Co2VSe4 (No. 8) was studied in DFT-r2SCAN, where its incompressibility equals 83 GPa.